DFT results

formula & space group & theory & result \\
\hline
Ca$_3$NiPd$_6$Pt$_2$ intermetallic & R$\bar{3}$m, rhombohedral & r²SCAN & distance to the convex hull 108 meV atom⁻¹; E$_{coh}$ per atom 4.44 eV per atom; DOS at E$_F$ 0.64 per eV per atom; Sommerfeld constant without mass enhancement 18.1 mJ/(mol K²); D$_{calc}$ 9.35 g/cc; energy of formation including the spin-orbit interaction -0.524 eV per atom \\
Sc$_5$Zr$_4$ intermetallic & I4/mmm, tetragonal & r²SCAN & distance to the convex hull 67 meV atom⁻¹; E$_{coh}$ per atom 4.71 eV per atom; DOS at E$_F$ 1.18 per eV per atom; Sommerfeld constant without mass enhancement 24.93 mJ/(mol K²); D$_{calc}$ 4.54 g/cc \\
BiSc6Se3 & P21/m & r²SCAN & distance to the convex hull 100 meV atom⁻¹; E$_{coh}$ per atom 4.60 eV per atom; DOS at E$_F$ 0.64 per eV per atom; Sommerfeld constant without mass enhancement 15.2 mJ/(mol K²); D$_{calc}$ 5.23 g/cc; energy of formation including the spin-orbit interaction -1.190 eV per atom \\
ordered Hf$_2$In$_{2.5}$Al$_{0.5}$ & P4/m, tetragonal & r²SCAN & distance to the convex hull 30 meV atom⁻¹; E$_{coh}$ per atom 4.37 eV per atom; DOS at E$_F$ 0.47 per eV per atom; Sommerfeld constant without mass enhancement 5.50 mJ/(mol K²); D$_{calc}$ 10.42 g/cc; energy of formation including the spin-orbit interaction -0.271 eV per atom \\
Na4NiMn3S8 & R-3m & r²SCAN & distance to the convex hull 25 meV atom⁻¹; E$_{coh}$ per atom 3.67 eV per atom; DOS at E$_F$ 0.26 per eV per atom; Sommerfeld constant without mass enhancement 9.9 mJ/(mol K²); D$_{calc}$ 3.31 g/cc \\
tungsten molybdenum platinum nitride WMo$_2$PtN & P4/mmm, tetragonal & r²SCAN & distance to the convex hull 126 meV atom⁻¹; E$_{coh}$ per atom 6.17 eV per atom; DOS at E$_F$ 0.67 per eV per atom; Sommerfeld constant without mass enhancement 7.90 mJ/(mol K²); D$_{calc}$ 14.28 g/cc; energy of formation including the spin-orbit interaction -0.222 eV per atom \\
Co$_2$NiPtAl$_4$ intermetallic & R$\bar{3}$m, rhombohedral & r²SCAN & distance to the convex hull 7 meV atom⁻¹; E$_{coh}$ per atom 4.98 eV per atom; DOS at E$_F$ 0.21 per eV per atom; Sommerfeld constant without mass enhancement 3.92 mJ/(mol K²); D$_{calc}$ 8.01 g/cc; energy of formation including the spin-orbit interaction -0.706 eV per atom \\
Cu$_8$Au intermetallic & I4/mmm, tetragonal & r²SCAN & distance to the convex hull 10 meV atom⁻¹; E$_{coh}$ per atom 3.85 eV per atom; DOS at E$_F$ 0.29 per eV per atom; Sommerfeld constant without mass enhancement 6.12 mJ/(mol K²); D$_{calc}$ 10.7 g/cc; energy of formation including the spin-orbit interaction -0.014 eV per atom \\
Sc$_3$Pt$_4$Al$_4$ intermetallic & Immm, orthorhombic & r²SCAN & distance to the convex hull 87 meV atom⁻¹; E$_{coh}$ per atom 5.60 eV per atom; DOS at E$_F$ 0.59 per eV per atom; Sommerfeld constant without mass enhancement 15.3 mJ/(mol K²); D$_{calc}$ 8.86 g/cc; energy of formation including the spin-orbit interaction -1.122 eV per atom \\
Mn4SnSe8 & R-3m & r²SCAN & distance to the convex hull 47 meV atom⁻¹; E$_{coh}$ per atom 3.45 eV per atom; DOS at E$_F$ 0.44 per eV per atom; Sommerfeld constant without mass enhancement 13.4 mJ/(mol K²); D$_{calc}$ 5.13 g/cc; energy of formation including the spin-orbit interaction -0.650 eV per atom \\
zinc scandium sulfide ZnSc$_6$S$_4$ & Cmcm, orthorhombic & r²SCAN & distance to the convex hull 0.0 meV atom⁻¹; E$_{coh}$ per atom 5.04 eV per atom; DOS at E$_F$ 0.59 per eV per atom; Sommerfeld constant without mass enhancement 15.4 mJ/(mol K²); D$_{calc}$ 3.71 g/cc \\
AgAu5Ge & P4/mmm & r²SCAN & distance to the convex hull 55 meV atom⁻¹; E$_{coh}$ per atom 3.39 eV per atom; DOS at E$_F$ 0.28 per eV per atom; Sommerfeld constant without mass enhancement 4.62 mJ/(mol K²); D$_{calc}$ 15.16 g/cc; energy of formation including the spin-orbit interaction 0.022 eV per atom \\
Ag$_2$Al$_5$ intermetallic & C2/m, monoclinic & r²SCAN & distance to the convex hull 22 meV atom⁻¹; E$_{coh}$ per atom 3.39 eV per atom; DOS at E$_F$ 0.29 per eV per atom; Sommerfeld constant without mass enhancement 4.83 mJ/(mol K²); D$_{calc}$ 5.11 g/cc \\
barium platinum antimonide Ba$_2$PtSb$_2$ & C2/m, monoclinic & r²SCAN+rVV10 & distance to the convex hull 30 meV atom⁻¹; E$_{coh}$ per atom 4.34 eV per atom; DOS at E$_F$ 0.38 per eV per atom; Sommerfeld constant without mass enhancement 4.50 mJ/(mol K²); D$_{calc}$ 7.12 g/cc; energy of formation including the spin-orbit interaction -1.096 eV per atom \\
ZrTa4 & I4/m & r²SCAN & distance to the convex hull 96 meV atom⁻¹; E$_{coh}$ per atom 7.41 eV per atom; DOS at E$_F$ 1.32 per eV per atom; Sommerfeld constant without mass enhancement 15.50 mJ/(mol K²); D$_{calc}$ 14.26 g/cc; energy of formation including the spin-orbit interaction 0.088 eV per atom \\
ordered CsCd$_{1.5}$Zn$_{0.5}$F$_6$ & R$\bar{3}$m, rhombohedral & r²SCAN & distance to the convex hull 40 meV atom⁻¹; E$_{coh}$ per atom 3.27 eV per atom; DOS at E$_F$ 0.24 per eV per atom; Sommerfeld constant without mass enhancement 5.04 mJ/(mol K²); D$_{calc}$ 4.55 g/cc \\